{"formula": "TaGe", "sg": "P213", "xc": "SevenNet-l3i5 (machine-learned potential)", "unit cell volume [Å³]": 137.5, "number of formula units Z": 4, "volume per atom [Å³]": 17.19}
{"formula": "MgPbO3", "sg": "R-3", "xc": "r2SCANh", "unit cell volume (hexagonal axes) [Å³]": 361.2, "number of atoms in the cell": 30}
{"formula": "diamond (C)", "xc": "RPBE", "unit cell volume (8 atoms) [Å³]": 46.19, "volume per atom [Å³]": 5.774}
{"formula": "Al2SrO4", "sg": "C2", "xc": "MS-B86bl", "unit cell volume (Z = 4) [Å³]": 401.4}
{"formula": "ZnMgO2", "sg": "P3m1", "xc": "SevenNet-0 (machine-learned potential)", "unit cell volume [Å³]": 98.51, "number of formula units Z": 2}
{"formula": "AgCuSb2S4", "sg": "Pmn21", "xc": "r²SCAN", "unit cell volume [Å³]": 357.8, "number of formula units Z": 2}
{"formula": "ordered Ga0.4Al0.6As", "sg": "Cm", "xc": "r²SCAN", "unit cell volume (20 atoms) [Å³]": 456.8}
{"formula": "Rh4Mn3Sc", "sg": "Im-3m", "xc": "r²SCAN", "unit cell volume (16 atoms) [Å³]": 231.8}